Ba2ZnSe3 [Pnma] was studied in r²SCAN+rVV10, where its net moment equals 0.00 μB per atom.
SnTiRh2 [I4/mmm, tetragonal] was studied in r²SCAN, where its elastic constant (C11) equals 263 GPa, its elastic constant (C12) equals 169 GPa, its elastic constant (C13) equals 166 GPa, its elastic constant (C33) equals 299 GPa, its elastic constant (C44) equals 80.5 GPa and its elastic constant (C66) equals 145 GPa.
CuK2P [Cmcm, orthorhombic] (light: 638, lifetime: 1, gap: HSE06, bands: semilocal, shift: -0.2) was studied in a photovoltaic cell's simulation (drift-diffusion from r²SCAN and HSE06, with an input set by hand) (remark: with an input set by hand), where its cell efficiency under the laser at 638 nm equals 15.6 %, its open-circuit voltage under the laser at 638 nm equals 1.15 V, its short-circuit current per watt under the laser at 638 nm equals 256 mA/W and its fill factor under the laser at 638 nm equals 53 %.
Within r²SCAN, a (10-11) slab of ordered LaNiSb0.5As0.5 [P-6m2, hexagonal] (La termination above Ni and, on the other side, Ni termination above Sb) is found to have a mean surface energy of 1.19 J/m² and a mean tensile surface stress averaged over directions of 0.8 N/m.